First-principles data

Formula; Symmetry; Functional; 50 K vibrational entropy [J/(mol K)]; 100 K vibrational entropy [J/(mol K)]; 200 K vibrational entropy [J/(mol K)]; 298 K vibrational entropy [J/(mol K)]; 600 K vibrational entropy [J/(mol K)]; 1000 K vibrational entropy [J/(mol K)]
NaMg2(SO3)2(OH)·H2O; P-1, #2; r2SCAN+rVV10; 16; 62; 165; 253; 458; 632
LaY3S6; P21/m, #11; r²SCAN; 26; 93; 217; 305; 472; 598